{"compound": "C15 YRh2(110)/cubic YMg(110) stack", "method": "r²SCAN+rVV10", "interface separation energy [J m⁻²]": 3.36, "shortest interfacial contact distance [angstrom]": 2.45, "contact potential difference (CPD) [eV]": 0.408}
{"compound": "NbOBr2 homobilayer", "method": "r²SCAN+rVV10", "separation work [J m⁻²]": 0.229, "shear-mode force constant per unit area [GPa/nm]": 19.8, "vdW gap between facing atomic planes [angstrom]": 2.558}
{"compound": "P63/mmc Ti2AlC(0001) on I41/a SrMoO4(101)", "method": "r²SCAN+rVV10", "remark": "this method failed a lab check: work of separation", "interface separation energy [J m⁻²]": 2.90}
{"compound": "CsCl-type YbPd(110)/cubic Ge(110) stack", "method": "r²SCAN+rVV10", "remark": "this method failed a lab check: work of separation", "interface separation energy [J m⁻²]": 2.34}
{"compound": "chalcopyrite ZnSnSb2(110)/monoclinic Ga4GeO8(001) stack", "method": "r²SCAN+rVV10", "interface separation energy [J m⁻²]": 0.958, "shortest interfacial contact distance [angstrom]": 1.96, "interface dipole potential step ΔV [eV]": -1.28}
{"compound": "cubic CaTe(100)/X1-La2SiO5(010) stack", "method": "r²SCAN+rVV10", "interface separation energy [J m⁻²]": 0.63, "shortest interfacial contact distance [angstrom]": 2.21, "interface dipole potential step ΔV [eV]": 0.82}
{"compound": "monoclinic Al2O3(100)/zinc-blende BeTe(110) stack", "method": "r²SCAN+rVV10", "interface separation energy [J m⁻²]": 0.26, "shortest interfacial contact distance [angstrom]": 1.62, "interface dipole potential step ΔV [eV]": -1.23}
{"compound": "monoclinic MnPS3(001)/orthorhombic KCuO2(110) stack", "method": "r²SCAN+rVV10", "interface separation energy [J m⁻²]": 0.212, "shortest interfacial contact distance [angstrom]": 3.28, "interface dipole potential step ΔV [eV]": 0.585}
{"compound": "cubic ZrRu(110)/cubic AuZn(110) stack", "method": "r²SCAN+rVV10", "interface separation energy [J m⁻²]": 3.61, "shortest interfacial contact distance [angstrom]": 2.70, "contact potential difference (CPD) [eV]": -0.572}
{"compound": "Pnma MoO3(100) on P42/nmc HfO2(100)", "method": "r²SCAN+rVV10", "interface separation energy [J m⁻²]": 0.66, "shortest interfacial contact distance [angstrom]": 2.23, "interface dipole potential step ΔV [eV]": 0.60}
{"compound": "P6/mmm TaB2(0001) on I4/mmm NbGa3(001)", "method": "r²SCAN+rVV10", "interface separation energy [J m⁻²]": 4.62, "shortest interfacial contact distance [angstrom]": 2.62, "contact potential difference (CPD) [eV]": 0.465}
{"compound": "tetragonal AgInSe2(110)/zinc-blende ZnTe(110) stack", "method": "r²SCAN+rVV10", "interface separation work (W_sep) [J m⁻²]": 0.89, "shortest interfacial contact distance [angstrom]": 2.42, "interfacial dipole shift [eV]": 0.20}
{"compound": "P4/nmm CuMnAs(001) on Pm-3m NbO(100)", "method": "r²SCAN+rVV10", "interface separation energy [J m⁻²]": 3.29, "shortest interfacial contact distance [angstrom]": 2.33, "contact potential difference (CPD) [eV]": 1.31}
{"compound": "Fm-3m TiC(100) on Pm-3m MgAg(100)", "method": "r²SCAN+rVV10", "interface separation energy [J m⁻²]": 1.72, "shortest interfacial contact distance [angstrom]": 2.19, "contact potential difference (CPD) [eV]": 0.31}
{"compound": "hexagonal MoS2(0001)/cubic CdTe(111)A stack, coincidence cell 2", "method": "r²SCAN+rVV10", "interface separation energy [J m⁻²]": 0.321, "shortest interfacial contact distance [angstrom]": 3.21, "interface dipole potential step ΔV [eV]": -0.0615}
{"compound": "I4mm BaSrTi2O6(110) [perovskite (100)] on I-42d ZnGeAs2(100)", "method": "r²SCAN+rVV10", "interface separation energy [J m⁻²]": 1.20, "shortest interfacial contact distance [angstrom]": 1.79, "interface dipole potential step ΔV [eV]": 0.03}
{"compound": "fluorite-type BaF2(110) covered by RuAl(110)", "method": "r²SCAN+rVV10", "remark": "this method failed a lab check: a work of adhesion's change between two substrates", "work of interfacial separation per unit area [J m⁻²]": 0.48, "interfacial work of adhesion (bounded above by 2γ of the metal) [J m⁻²]": 0.48, "equilibrium contact angle [deg]": 145}
{"compound": "antifluorite Rh2P(111)/orthorhombic Pt3Ge2(100) stack", "method": "r²SCAN+rVV10", "interface separation energy [J m⁻²]": 3.00, "shortest interfacial contact distance [angstrom]": 2.51, "contact potential difference (CPD) [eV]": -0.40}
{"compound": "trigonal Se(10-10)/cubic AlAs(110) stack", "method": "r²SCAN+rVV10", "interface separation energy [J m⁻²]": 0.556, "shortest interfacial contact distance [angstrom]": 2.42, "interface dipole potential step ΔV [eV]": -0.277}
{"compound": "cubic KMgF3(100)/cubic BaO(100) stack", "method": "r²SCAN+rVV10", "interface separation energy [J m⁻²]": 1.88, "shortest interfacial contact distance [angstrom]": 2.06, "interface dipole potential step ΔV [eV]": 1.37}
{"compound": "orthorhombic Bi2O2S(110)/vacancy-ordered double perovskite Cs2ZrCl6(111) stack", "method": "r²SCAN+rVV10", "interface separation energy [J m⁻²]": 0.37, "shortest interfacial contact distance [angstrom]": 3.07, "interface dipole potential step ΔV [eV]": -0.18}
{"compound": "TiSi2(010) [Cmcm]/tetragonal SrO2(001) stack", "method": "r²SCAN+rVV10", "remark": "this method failed a lab check: work of separation", "interface separation energy [J m⁻²]": 4.53}
{"compound": "cubic ZnAl2O4(100)/tetragonal ZnGa2Te4(100) stack", "method": "r²SCAN+rVV10", "interface separation energy [J m⁻²]": 0.823, "shortest interfacial contact distance [angstrom]": 1.86, "interface dipole potential step ΔV [eV]": -0.262}
{"compound": "SiO2(0001) (quartz type) covered by W(110)", "method": "r²SCAN+rVV10", "remark": "this method failed a lab check: a work of adhesion's change between two substrates", "work of interfacial separation per unit area [J m⁻²]": 0.320, "interfacial work of adhesion (bounded above by 2γ of the metal) [J m⁻²]": 0.319, "equilibrium contact angle [deg]": 157}
{"compound": "tetragonal Ca3BN3(110)/α-BaCu2S2(100) stack", "method": "r²SCAN+rVV10", "interface separation energy [J m⁻²]": 1.55, "shortest interfacial contact distance [angstrom]": 1.94, "interface dipole potential step ΔV [eV]": -2.20}
{"compound": "I41md NbP(101) on Ibam SiSe2(010)", "method": "r²SCAN+rVV10", "remark": "this method failed a lab check: work of separation", "interface separation energy [J m⁻²]": 1.03}
{"compound": "B2 ErMg(110)/orthorhombic Cr3C2(001) stack", "method": "r²SCAN+rVV10", "interface separation energy [J m⁻²]": 3.40, "shortest interfacial contact distance [angstrom]": 2.45, "contact potential difference (CPD) [eV]": -0.98}
{"compound": "P63/mmc Mg(10-10) on I41/amd GdVO4(110)", "method": "r²SCAN+rVV10", "remark": "this method failed a lab check: work of separation", "interface separation energy [J m⁻²]": 0.99}
{"compound": "delafossite PtCoO2(0001)/cubic AgCl(111) stack", "method": "r²SCAN+rVV10", "remark": "this method failed a lab check: work of separation", "interface separation energy [J m⁻²]": 2.15}
{"compound": "fcc Pt(111)/cubic TmAu(111) stack", "method": "r²SCAN+rVV10", "interface separation energy [J m⁻²]": 4.61, "shortest interfacial contact distance [angstrom]": 2.59, "contact potential difference (CPD) [eV]": 3.04}
{"compound": "cubic LuPd(111)/hexagonal TiB2(0001) stack, coincidence cell 3", "method": "r²SCAN+rVV10", "interface separation energy [J m⁻²]": 4.60, "shortest interfacial contact distance [angstrom]": 2.28, "contact potential difference (CPD) [eV]": -2.31}
{"compound": "tetragonal TaAs(001)/cubic SrTiO3(100) stack", "method": "r²SCAN+rVV10", "remark": "this method failed a lab check: work of separation", "interface separation energy [J m⁻²]": 0.853}